compound & symmetry & method & heat capacity at constant pressure at 300 K by a learned potential [J/(mol K)] \\
\hline
ZnSiAs$_{2}$ & P-4m2 & PET-OMAD, quasi-harmonic to first order, at constant pressure (on a structure that the potential relaxed and DFT didn't) & 90.8 \\
Ni$_{3}$Si$_{7}$P$_{10}$ & Pmm2 & a learned potential, quasi-harmonic to first order, at constant pressure, on a structure that the potential relaxed and DFT didn't & 406 \\
CdAgBr$_{3}$ & R3c & a learned potential, quasi-harmonic to first order, at constant pressure, on a structure that the potential relaxed and DFT didn't & 125.5 \\
YPdSn & F-43m & a learned potential, quasi-harmonic to first order, at constant pressure, on a structure that the potential relaxed and DFT didn't & 74.1 \\